{"formula": "NaNb0.5Sb0.5O3/BiAlO3, pseudomorphic on NaNb0.5Sb0.5O3(001)", "xc": "a dielectric-dependent hybrid+SOC", "remark": "this method failed a lab check: barrier for electrons", "conduction-band edge of the second layer above that of the first layer [eV]": -1.066}
{"formula": "In0.75Ga0.25As0.875P0.125/In0.25Al0.0625Ga0.6875As on InP(001)", "xc": "HSE06+SOC", "conduction-band edge of the second layer above that of the first layer [eV]": 0.197, "valence-band edge of the first layer above that of the second layer [eV]": -0.040, "calculated E_g(first layer) [eV]": 0.565, "calculated E_g(second layer) [eV]": 0.722}
{"formula": "In0.0625Al0.9375As/AlAs0.5625P0.4375 on GaAs(001)", "xc": "HSE06+SOC", "conduction-band edge of the second layer above that of the first layer [eV]": -0.234, "valence-band edge of the first layer above that of the second layer [eV]": 0.224, "calculated E_g(first layer) [eV]": 1.923, "calculated E_g(second layer) [eV]": 1.914}
{"formula": "InGaAs (In content 81.25%)/AlAs, pseudomorphic on In0.375Al0.625As(001)", "xc": "HSE06+SOC", "conduction-band edge of the second layer above that of the first layer [eV]": 0.721, "valence-band edge of the first layer above that of the second layer [eV]": 0.583, "calculated E_g(first layer) [eV]": 0.433, "calculated E_g(second layer) [eV]": 1.74}
{"formula": "Ge/InAlP (In content 12.5%), pseudomorphic on Ge(110)", "xc": "HSE06+SOC", "remark": "this method failed a lab check: barrier for electrons", "conduction-band edge of the second layer above that of the first layer [eV]": -0.120}
{"formula": "AlGaAs (Al content 6.25%)/GaAsP (P content 75%), pseudomorphic on GaAs(001)", "xc": "HSE06+SOC", "conduction-band edge of the second layer above that of the first layer [eV]": 0.117, "valence-band edge of the first layer above that of the second layer [eV]": 0.159, "calculated E_g(first layer) [eV]": 1.373, "calculated E_g(second layer) [eV]": 1.650}
{"formula": "InAlAs (In content 93.75%)/AlAsSb (Sb content 93.75%), pseudomorphic on GaSb(110)", "xc": "HSE06+SOC", "conduction-band edge of the second layer above that of the first layer [eV]": 1.360, "valence-band edge of the first layer above that of the second layer [eV]": -0.212, "calculated E_g(first layer) [eV]": 0.334, "calculated E_g(second layer) [eV]": 1.481}
{"formula": "SrZrO3/Ba0.5Pb0.5HfO3, pseudomorphic on Ba0.5Pb0.5HfO3(001)", "xc": "a dielectric-dependent hybrid+SOC", "remark": "this method failed a lab check: barrier for electrons", "conduction-band edge of the second layer above that of the first layer [eV]": -0.660}
{"formula": "NaNbO3/La0.5Bi0.5Al0.25Sc0.75O3, pseudomorphic on NaNbO3(001)", "xc": "a dielectric-dependent hybrid+SOC", "remark": "this method failed a lab check: barrier for electrons", "conduction-band edge of the second layer above that of the first layer [eV]": 0.972}
{"formula": "InAs/In0.8125Al0.1875As0.6875P0.3125 on InAs(001)", "xc": "HSE06+SOC", "conduction-band edge of the second layer above that of the first layer [eV]": 0.377, "valence-band edge of the first layer above that of the second layer [eV]": 0.100, "calculated E_g(first layer) [eV]": 0.300, "calculated E_g(second layer) [eV]": 0.777}
{"formula": "CdS0.375Se0.625/Zn0.4375Cd0.5625Se on ZnTe(110)", "xc": "HSE06+SOC", "conduction-band edge of the second layer above that of the first layer [eV]": 0.090, "valence-band edge of the first layer above that of the second layer [eV]": -0.196, "calculated E_g(first layer) [eV]": 1.526, "calculated E_g(second layer) [eV]": 1.420}
{"formula": "Si/Ge, pseudomorphic on Si0.21875Ge0.78125(110)", "observed": "the interface of Ge with Si: valence band offset 0.22 eV (in size, Si grown on Ge, approximate, not strain-free); the interface of Si with Ge: conduction band offset 0.23 eV (in size, 298 K, n-Ge on p-Si heterojunction, capacitance-voltage)", "xc": "HSE06+SOC", "conduction-band edge of the second layer above that of the first layer [eV]": 0.428, "valence-band edge of the first layer above that of the second layer [eV]": -0.677, "calculated E_g(first layer) [eV]": 0.902, "calculated E_g(second layer) [eV]": 0.654}